crystal  space group  case  experiment  functional  γ [mJ/(mol K²)]
tetragonal RuCuNi₆Co₄  I4/mmm  -  -  PBEsol+DMFT  210.7
TiIrSi  Pnma  -  -  PBEsol+DMFT  6.777
Sc3RhZn2  P4/mmm  -  -  PBEsol+DMFT  9.978
2H-niobium disulphide (NbS2)  -  -  Sommerfeld coefficient = 18 mJ/(mol K²) (2H, approximate value)  PBEsol+DMFT  7.686
orthorhombic Co₂FeB  Pnma  -  -  PBEsol+DMFT  47.00
rhombohedral Pd₄Mo  R3̄m  -  -  PBEsol+DMFT  15.210
Cu4S3O  I-42m  at 5 GPa  -  PBEsol+DMFT  6.840
tetragonal Ga₂MoVTa₂  P4̄m2  -  -  PBEsol+DMFT  5.736
(100) tetragonal GaNbZr surface  P4/nmm  slab thickness = 3.8 Å  -  PBEsol+DMFT  10.698
B2 NiAl  Pm-3m  -  -  PBEsol+DMFT  2.006
tetragonal Ga₄Re₃MnSi₄  I4mm  -  -  PBEsol+DMFT  1.16
TiIrSi2  Pmc21  -  -  PBEsol+DMFT  6.656
hexagonal PdY₈  P6̄2m  (0001) in-plane biaxial strain of -2.4%  -  PBEsol+DMFT  27.261
hexagonal In₃Rh₂Sc₃  P6̄2m  -  -  PBEsol+DMFT  16.296
hexagonal CuNiSr₂P₂  P6̄m2  -  -  PBEsol+DMFT  5.388
Gd3Co2Zn  P4/mmm  -  -  PBEsol+DMFT  18.354
cubic Cu₁₂Pt₃Ni  Im3̄m  -  -  PBEsol+DMFT  21.14
tetragonal CuPt₄Ni₃  P4/mmm  pressure: 5 GPa  -  PBEsol+DMFT  49.608
orthorhombic Nb₃ZrSi₂  Fmm2  -  -  PBEsol+DMFT  10.620
TaMnRu6  P4/mmm  -  -  PBEsol+DMFT  36.120
La2NiAl4Ge2  I4/mmm  -1.2% biaxial strain in the (100) plane  -  PBEsol+DMFT  8.559
(110) full-Heusler Fe₂TiSi surface  -  slab thickness = 6.0 Å  -  PBEsol+DMFT  16.272
AuPd2Sn  P3m1  -  -  PBEsol+DMFT  3.284
orthorhombic VPSe  Immm  (001) in-plane biaxial strain of +0.75%  -  PBEsol+DMFT  12.387